{"compound": "wurtzite zinc monosulfide", "method": "PET-MAD-S 1.6+D3(BJ) (machine-learned potential)", "cell volume V [Å³]": 77.19, "number of atoms in the cell": 4, "volume per atom [Å³]": 19.30}
{"compound": "Na2SiS3", "space_group": "Cmc21, no. 36", "method": "DFT (LDA)", "unit cell volume (Z = 4) [Å³]": 543.4}
{"compound": "Na2PdS", "space_group": "Cmcm, no. 63", "method": "hybrid DFT (HSE06)", "cell volume V (16 atoms) [Å³]": 315.2, "volume per atom [Å³]": 19.70}
{"compound": "NbV2Al", "space_group": "Fm-3m, no. 225", "method": "DFT-PBEsol", "unit cell volume [Å³]": 236.8, "number of atoms in the cell": 16}
{"compound": "SrCo2Ga2", "space_group": "I4/mmm, no. 139", "method": "SevenNet-0 (machine-learned potential)", "unit-cell volume [Å³]": 180.0, "number of atoms in the cell": 10, "volume per atom [Å³]": 18.00}
{"compound": "AuCu", "space_group": "Pm-3m, no. 221", "method": "EAM (force field)", "cell volume V (2 atoms) [Å³]": 28.47, "volume per atom [Å³]": 14.24}
{"compound": "In2GaAlP4", "space_group": "R3m, no. 160", "method": "DFT-PBEsol", "volume of the unit cell (hexagonal axes) [Å³]": 546.3, "number of atoms in the cell": 24, "volume per atom [Å³]": 22.76}
{"compound": "VW3", "space_group": "Fm-3m", "method": "DFT-PBEsol", "cell volume V (Z = 4) [Å³]": 240.2}
{"compound": "O3-NaCoO2", "space_group": "R-3m", "method": "DFT (LDA)", "volume of the conventional unit cell (hexagonal axes) [Å³]": 106.6, "number of atoms in the cell": 12}
{"compound": "PtGeSb", "space_group": "Pbca, no. 61", "method": "DFT (r2SCAN)", "cell volume (Z = 8) [Å³]": 487.7}
{"compound": "Pb2OSe", "space_group": "P21/m, no. 11", "method": "DFT (r2SCAN)", "conventional cell volume [Å³]": 210.1, "number of atoms in the cell": 8, "volume per atom [Å³]": 26.26}
{"compound": "Pd2Pt2Ni4SiGe3", "space_group": "Pm, no. 6", "method": "DFT (r2SCAN)", "unit cell volume [Å³]": 159.8, "number of formula units Z": 1}